Computed values

Q: What does r2SCAN+rVV10 give for La₂Se₃ (dilanthanum triselenide) in No. 11?
A: The energy offset between the first and second valence bands is 0.41 eV.

Task: estimate the r2SCAN-L result for a neutral platinum vacancy defect (site 4 of 5) in NbPt₁₂Al₃ in No. 123 (32-atom supercell, elemental reference states) (remark: doubtful: it includes the strain energy of another functional's geometry).
Answer: defect formation energy 1.22 eV

Task: estimate the r²SCAN result for Ba₃IrIn₃ in No. 12.
Answer: average volume per atom 34.5 A^3/atom

Task: estimate the r²SCAN result for Li₂O₂ (dilithium peroxide) in No. 187.
Answer: electron Fröhlich parameter αe 3.97, electron-polaron binding energy Eb 303 meV, dimensionless Fröhlich hole–phonon coupling constant 5.52 and average ħω_LO 71 meV

Q: What does r²SCAN give for Mn3Pt7 in C2/m?
A: The formation enthalpy is -0.55 eV per atom.

Task: estimate the HSE result for MgV₈(PO₄)₁₂ in No. 1.
Answer: calculated VBM–CBM gap 2.10 eV

Task: estimate the HSE result for Ru₂AlP in No. 123.
Answer: calculated VBM–CBM gap 0.00 eV

Task: estimate the r²SCAN result for Sc₂AlTi₄Ge₂N₁₀ in No. 164.
Answer: magnetization M 0.00 μB per atom

Task: estimate the r2SCAN+D3(BJ) result for ZrTiSnS₆ in No. 156.
Answer: mh* (harmonic average over directions) 0.919 m_e

Q: What does r²SCAN give for URh₆Pb in No. 123?
A: The C_abs/V of a small sphere in water (400–700 nm) is 9.4 μm²/μm³ and the C_abs/V of a small sphere in water (700–1350 nm) is 3.2 μm²/μm³.

Task: estimate the vdW-DF-cx result for InI (indium monoiodide) in No. 63.
Answer: formation enthalpy -0.46 eV per atom
When it is measured, the formation enthalpy is -27.8 kcal/mol (298 K).

Q: What does r2SCAN + spin-orbit coupling give for L12 CrPd₃?
A: The m_orb(Cr) for M ∥ a is 0.021 μB.

Task: estimate the r²SCAN result for Sc2HfO5 in C2/c.
Answer: D_calc 5.87 g/cm^3, E_compound − E_competing phases 51 meV per atom and cohesive energy per atom 7.37 eV per atom

Task: estimate the r²SCAN result for V₁₂Ga₃Sn in No. 47.
Answer: K0 135 GPa

Q: What does PBEsol+DMFT give for ZnRhF₆ in No. 148?
A: The calculated VBM–CBM gap is 0.67 eV.

Q: What does PET-OMat-S (machine-learned potential) give for SrCdO₂ in No. 166?
A: The K0 is 104 GPa.